{"formula": "Ta2NiGe", "sg": "P21/m, no. 11", "xc": "DFT (r2SCAN)", "plasma frequency [eV]": 3.76, "rms Fermi velocity [×10⁵ m/s]": 3.46, "resistivity times mean free path [×10⁻¹⁶ Ω m²]": 12.6, "lowest plasma frequency [eV]": 3.24, "highest plasma frequency [eV]": 4.59, "resistivity times mean free path along best axis [×10⁻¹⁶ Ω m²]": 8.56}
{"formula": "CrPd3", "sg": "I4/mmm", "xc": "DFT (r2SCAN)", "plasma frequency [eV]": 3.75, "rms Fermi velocity [×10⁵ m/s]": 2.52, "resistivity times mean free path [×10⁻¹⁶ Ω m²]": 10.1, "lowest plasma frequency [eV]": 3.49, "highest plasma frequency [eV]": 3.88, "resistivity times mean free path along best axis [×10⁻¹⁶ Ω m²]": 9.38}
{"formula": "Mg4Ag", "sg": "I4/mmm, no. 139", "xc": "DFT (r2SCAN)", "plasma frequency [eV]": 7.12, "rms Fermi velocity [×10⁵ m/s]": 11.4, "resistivity times mean free path [×10⁻¹⁶ Ω m²]": 11.6, "lowest plasma frequency [eV]": 7.02, "highest plasma frequency [eV]": 7.30, "resistivity times mean free path along best axis [×10⁻¹⁶ Ω m²]": 11.3}
{"formula": "Pd2RhO4", "sg": "C2/m, no. 12", "xc": "DFT (r2SCAN)", "plasma frequency [eV]": 1.75, "rms Fermi velocity [×10⁵ m/s]": 2.45, "resistivity times mean free path [×10⁻¹⁶ Ω m²]": 45.2, "lowest plasma frequency [eV]": 1.13, "highest plasma frequency [eV]": 2.44, "resistivity times mean free path along best axis [×10⁻¹⁶ Ω m²]": 25.9}